tetragonal NiCu2Hg (space group P4/mmm, no. 123) by PET-OMAD-S (machine-learned potential) -> unit cell volume 52.36 Å³, number of atoms in the cell 4
Sn2PbO6 (space group Cm) by DFT-PBEsol -> unit cell volume (18 atoms) 242.9 Å³, volume per atom 13.49 Å³
hexagonal Y4C2SbAs (space group P-6m2, no. 187) by BLYP -> unit cell volume (8 atoms) 177.9 Å³, volume per atom 22.24 Å³
tetragonal AgAuCu2In8 (space group P422, no. 89) by PET-OMat-S (machine-learned potential) -> unit cell volume (12 atoms) 262.0 Å³
tetragonal Cd4ZnS3Te2 (space group I4mm, no. 107) by MACE-MPA-0 (machine-learned potential) -> unit cell volume 483.1 Å³, number of formula units Z 2
cubic Sc2CuAg (space group Fm-3m, no. 225) by DFT-r2SCAN -> unit cell volume (Z = 4) 296.2 Å³, volume per atom 18.51 Å³
orthorhombic Rb2CuO2 (space group Immm, no. 71) by DFT-r2SCAN -> unit cell volume 225.6 Å³, number of formula units Z 2, volume per atom 22.56 Å³
trigonal Zn6P3IBr2 (space group P31m, no. 157) by DFT (LDA) -> unit cell volume (12 atoms) 278.0 Å³
rhombohedral BaCu2Al (space group R-3m, no. 166) by PBEsol+D3(BJ) -> unit cell volume (hexagonal axes) 253.3 Å³, number of formula units Z 3
cubic KPbIrH6 (space group F-43m, no. 216) by LC-ωPBE -> unit cell volume 450.8 Å³, number of atoms in the cell 36
tetragonal TiAl2Ge (space group I-4m2, no. 119) by DFT-r2SCAN -> unit cell volume 122.6 Å³, number of formula units Z 2
monoclinic Ru6AgCu (space group C2/m, no. 12) by DFT-HSE06 -> unit cell volume 216.1 Å³, number of atoms in the cell 16
orthorhombic SrMgCu (space group Pnma, no. 62) by DFT-r2SCAN -> unit cell volume (12 atoms) 307.8 Å³, volume per atom 25.65 Å³
monoclinic GaAlTe3 (space group Cc, no. 9) by PET-OMat-S (machine-learned potential) -> unit cell volume 662.0 Å³, number of atoms in the cell 20, volume per atom 33.10 Å³
cubic Na2AuBr (space group Fm-3m, no. 225) by vdW-DF3-opt2 -> unit cell volume 386.4 Å³, number of formula units Z 4
orthorhombic Sc3InGa2N6 (space group Pmmm, no. 47) by PET-MAD-S 1.6 (machine-learned potential) -> unit cell volume 131.9 Å³, number of atoms in the cell 12
rhombohedral ScAl2GaO6 (space group R3, no. 146) by DFT-PBEsol -> unit cell volume (hexagonal axes) 287.6 Å³, number of atoms in the cell 30
monoclinic ScTiO3 (space group Cc, no. 9) by DFT-HSE06 -> unit cell volume 222.8 Å³, number of atoms in the cell 20
trigonal K3Ta2NbO9 (space group P-3m1, no. 164) by MACE-MPA-0 (machine-learned potential) -> unit cell volume 197.7 Å³, number of formula units Z 1
XA-type Fe2CoSi by DFT-r2SCAN -> unit cell volume (Z = 4) 172.4 Å³
trigonal Ge5C (space group P3m1, no. 156) by DFT-PBEsol -> unit cell volume (6 atoms) 115.4 Å³, volume per atom 19.24 Å³
monoclinic ZnGaTiN3 (space group Cc, no. 9) by DFT-r2SCAN -> unit cell volume (24 atoms) 283.2 Å³
In2Al2N3As (space group Cm) by DFT-HSE06 -> unit cell volume (Z = 2) 247.7 Å³
tetragonal Li2WS4 (space group I-42m, no. 121) by vdW-DF-cx -> unit cell volume (Z = 2) 338.8 Å³, volume per atom 24.20 Å³